| formula | space group | system | theory | result | measured |
|---|---|---|---|---|---|
| SrSn3O2F10 | C2/m | - | an independent-particle absorption spectrum (r2SCAN, shifted to HSE06's gap) | theoretical absorption onset relative to the band gap 0.60 eV; optical birefringence at 589 nm 0.044; optical constant n at 589 nm 1.54 | - |
| Cd2SiO4 | Pnma | gap: HSE06, wavelength: 420, thickness: 500 | an independent-particle absorption spectrum (r2SCAN, shifted to HSE06's gap) | theoretical absorption onset relative to the band gap 0.77 eV; optical constant n at 420 nm 1.77; optical birefringence at 420 nm 0.037 | Cd2SiO4 (Fddd): size of the birefringence = 0.014 (at 589 nm) |
| tetragonal ordered ZnSe0.5S0.5 | P-4m2 | - | an independent-particle absorption spectrum (r2SCAN, shifted to HSE06's gap) | theoretical absorption onset relative to the band gap 0.04 eV | - |
| orthorhombic TlAc3O6 | Cmc2_1 | - | an independent-particle absorption spectrum (r2SCAN, shifted to HSE06's gap) | theoretical absorption onset relative to the band gap 0.20 eV; optical birefringence at 589 nm 0.137; optical constant n at 589 nm 2.12 | - |
| cubic Sc2O3 | - | gap: HSE06, wavelength: 589, thickness: 500 | an independent-particle absorption spectrum (r2SCAN, shifted to HSE06's gap) | theoretical absorption onset relative to the band gap 0.56 eV; optical constant n at 589 nm 2.01; optical birefringence at 589 nm 0.000 | refractive index = 1.91 |
| tetragonal BaCu2O2 | I4_1/amd | gap: HSE06, wavelength: 589, thickness: 500 | an independent-particle absorption spectrum (r2SCAN, shifted to HSE06's gap) | theoretical absorption onset relative to the band gap 0.17 eV; optical constant n at 589 nm 2.37; optical birefringence at 589 nm 0.048 | - |
| triclinic Rb2Sb4S7 | P-1 | - | an independent-particle absorption spectrum (r2SCAN, shifted to HSE06's gap) | theoretical absorption onset relative to the band gap 0.08 eV; optical birefringence at 589 nm 0.499; optical constant n at 589 nm 2.86 | - |